Calculated properties

Be<sub>2</sub>O<sub>10</sub>P<sub>3</sub>Rb (space group C2/c); DFT-r2SCAN; C11 111 GPa; C12 43.4 GPa; C13 15.0 GPa; C22 85.4 GPa; C23 15.1 GPa; C33 67.1 GPa